Simulation summary

At the r²SCAN level, Mg3Rh2Pt [P-3m1] shows a rigidity modulus of 68.2 GPa, a Young's modulus E of 175 GPa, a Poisson's ratio of 0.28, a mass per unit volume of 8.80 g cm⁻³, a bulk modulus B of 132 GPa and a universal anisotropy factor AU of 0.32.